DFT results

When hexagonal B10 Gd3 Nb2 (P6/mmm) is calculated with PBE, the unit cell volume is 163.4 Å³ and the number of atoms in the cell is 15. We ran LDA on monoclinic F2 Ni1 S2 Se4 (Cm) and found that its unit cell volume (18 atoms) is 331.5 Å³. We ran r2SCAN+U on monoclinic F7 Li1 V2 (C2/c) and found that its unit cell volume is 449.2 Å³ and its number of formula units Z is 4. We ran HSE06 on monoclinic Cu1 Ga1 Hg2 S3 Te1 (Cm) and found that its unit cell volume is 389.8 Å³ and its number of formula units Z is 2. When trigonal As1 Ga3 In3 P5 (P3m1) is calculated with r2SCAN, the unit cell volume (Z = 1) is 280.5 Å³. We ran PBEsol on orthorhombic As4 B1 In4 P1 (Imm2) and found that its unit cell volume (20 atoms) is 482.8 Å³. When tetragonal In2 N5 Sc2 Y1 (I4mm) is calculated with PET-OMAD-S (machine-learned potential), the unit cell volume is 248.3 Å³ and the number of formula units Z is 2. We ran r2SCAN+U on K2AgFeF6 (Fm-3m) and found that its unit cell volume (40 atoms) is 630.8 Å³. We ran r2SCAN+rVV10 on tetragonal Se1 Ta1 Ti1 (P4/nmm) and found that its unit cell volume (Z = 2) is 111.5 Å³. When rhombohedral Bi2 Sb2 Se3 (R-3m) is calculated with PET-OMAD-S+D3(BJ) (machine-learned potential), the unit cell volume (hexagonal axes) is 566.6 Å³ and the number of atoms in the cell is 21. When L10 FeNi (P4/mmm) is calculated with r2SCAN, the unit cell volume is 22.32 Å³, the number of atoms in the cell is 2 and the volume per atom is 11.16 Å³. We ran PBEsol on cubic perovskite lanthanum aluminium oxide and found that its unit cell volume is 53.48 Å³ and its number of atoms in the cell is 5.